DFT results

crystal; symmetry; functional; result
Hf6ZnGa; P4/mmm; r2SCAN meta-GGA; "absorption of a small sphere in water (400 to 700 nm) 15 μm²/μm³; absorption of a small sphere in water (700 to 1350 nm) 3.7 μm²/μm³"
C6H18N4O6; P2_1/c; r²SCAN+rVV10 shifted to the HSE06 gap; "onset of direct absorption at 1 per μm 5.82 eV; calculated onset above band gap 0.16 eV; onset of direct absorption at 10 per μm 6.83 eV; direct absorption at 589 nm 0.00 per μm; efficiency of an ideal solar cell 0.5 μm thick by direct absorption 0.0 %"